DFT results

When sodalite-type Li4Al3Si3O12Cl is calculated with r2SCAN, for one domain at 0 K, the absolute c-axis piezoelectric strain coefficient d_33 is 0.0 pC/N.

When Ce3GeO8 (I-42m) is calculated with r2SCAN, for one domain at 0 K, the absolute c-axis piezoelectric strain coefficient d_33 is 0.0 pC/N.